According to r2SCAN, Ni3Pt in Imm2 has a unscreened plasma energy of free electrons of 5.50 eV, a least unscreened plasma energy over polarisations of 4.94 eV, a lowest plasmon of 23.12 eV, a plasmonic quality −ε1/ε2 at 633 nm of 0.61, a sunlight absorbed by an opaque piece of 29 % and a daylight through a 10 nm film of 19 %.

According to r2SCAN, Sc4NiZn3 in No. 123 has a unscreened plasma energy of free electrons of 4.59 eV, a least unscreened plasma energy over polarisations of 4.27 eV, a lowest plasmon of 13.34 eV, a sunlight absorbed by an opaque piece of 47 %, a daylight through a 10 nm film of 35 % and a width of hyperbolic range of 0.00 eV.

According to r2SCAN+rVV10, CoPtS4 in No. 10 has a unscreened plasma energy of free electrons of 3.24 eV, a least unscreened plasma energy over polarisations of 2.48 eV, a lowest plasmon of 22.63 eV, a sunlight absorbed by an opaque piece of 53 %, a daylight through a 10 nm film of 26 % and a width of hyperbolic range of 0.00 eV.

At the r2SCAN level, Cu2Au3Al2 in No. 12 shows a unscreened plasma energy of free electrons of 6.99 eV, a least unscreened plasma energy over polarisations of 6.55 eV, a lowest plasmon of 12.51 eV, a plasmonic quality −ε1/ε2 at 633 nm of 0.81, a sunlight absorbed by an opaque piece of 27 % and a daylight through a 10 nm film of 27 %.

At the r2SCAN level, PtAuSb in No. 12 shows a unscreened plasma energy of free electrons of 5.97 eV, a least unscreened plasma energy over polarisations of 5.31 eV, a plasmonic quality −ε1/ε2 at 633 nm of 0.55, a sunlight absorbed by an opaque piece of 30 %, a daylight through a 10 nm film of 21 % and a width of hyperbolic range of 0.00 eV.

At the r2SCAN level, Nb2Ni9Al in No. 123 shows a unscreened plasma energy of free electrons of 2.31 eV, a least unscreened plasma energy over polarisations of 1.80 eV, a lowest plasmon of 16.40 eV, a sunlight absorbed by an opaque piece of 37 %, a daylight through a 10 nm film of 11 % and a width of hyperbolic range of 0.00 eV.

At the r2SCAN level, Sr3Rh2Sn4 in No. 12 shows a unscreened plasma energy of free electrons of 2.79 eV, a least unscreened plasma energy over polarisations of 2.10 eV, a lowest plasmon of 11.77 eV, a sunlight absorbed by an opaque piece of 50 %, a daylight through a 10 nm film of 34 % and a width of hyperbolic range of 0.00 eV.

At the r2SCAN level, YNiBN in No. 129 shows a unscreened plasma energy of free electrons of 4.38 eV, a lowest plasmon of 15.93 eV, a sunlight absorbed by an opaque piece of 53 %, a daylight through a 10 nm film of 46 %, a width of hyperbolic range of 0.00 eV and a mean interband ε2 from 800 to 2500 nm of 13.